crystal; method; remark; ΔEv (film relative to the substrate) [eV]; ΔEc (film relative to the substrate) [eV]
Pnma Mg2SiO4(100) on I41/amd HfSiO4(110); r2SCAN+rVV10 with HSE06 band edges; -; 2.76; 2.25
orthorhombic CsS (010) grown on tetragonal ZnCN2 (110); r2SCAN+rVV10 with HSE06 band edges; -; 3.11; 0.89
zircon-type ZrSiO4 (100) grown on monoclinic Ag2SiS3 (10-1); r2SCAN+rVV10 with HSE06 band edges; -; -3.38; 0.601
trigonal CaCd2As2 (0001) grown on cubic GaAs (111)B; r2SCAN+rVV10 with HSE06 band edges; -; 0.194; -0.206
chalcopyrite MgGeAs2 (101) grown on tetragonal CuInSe2 (101), fit 2; r2SCAN+rVV10 with HSE06 band edges; this method missed its lab check; 0.50; 1.27
hexagonal MoTe2 (0001) grown on rhombohedral ZnPdF6 (0001); r2SCAN+rVV10 with HSE06 band edges; -; 2.77; 0.08
tetragonal InGaAs2 (100) [zincblende (110)] grown on cubic CdS (110); r2SCAN+rVV10 with HSE06 band edges; not checked against measurements; 1.44; -0.11
cubic ZnSe (110) grown on tetragonal Cu2ZnGeSe4 (101), fit 3; r2SCAN+rVV10 with HSE06 band edges; -; -0.927; 0.619